cubic TiAuNiGa in F$\bar{4}$3m, #216 by LAK → unit cell volume 242.7 Å³, number of formula units Z 4
hexagonal YC in P$\bar{6}$m2, #187 by hybrid DFT (HSE06) → unit cell volume 33.17 Å³, number of atoms in the cell 2
orthorhombic Mn$_3$Co in Pmmn, #59 by DFT (r2SCAN) → unit cell volume (8 atoms) 81.77 Å³
cubic KMgRhF$_6$ in F$\bar{4}$3m, #216 by rev-vdW-DF2 → unit cell volume 506.9 Å³, number of atoms in the cell 36
orthorhombic CaSn$_2$O$_5$ in Cmcm, #63 by DFT (r2SCAN) → unit cell volume 456.3 Å³, number of atoms in the cell 32
orthorhombic ordered GaP$_{0.5}$As$_{0.5}$ in Pmc2$_1$, #26 by PET-MAD-S 1.6+D3(BJ) (machine-learned potential) → unit cell volume 169.3 Å³, number of atoms in the cell 8
monoclinic Na$_2$UGeTe$_4$ in P2/m, #10 by r2SCAN+rVV10 → unit cell volume (Z = 1) 245.0 Å³
cubic MoMn$_2$Ga in Fm$\bar{3}$m, #225 by DFT-PBEsol → unit cell volume 197.6 Å³, number of formula units Z 4, volume per atom 12.35 Å³